According to r2SCAN, WRu7 [P-6m2] has a unit-cell volume (8 atoms) of 110.2 Å³ and a volume per atom of 13.77 Å³.
According to LDA, Ba3 Ga1 O1 [No. 221] has a unit-cell volume of 149.9 Å³ and a number of formula units Z of 1.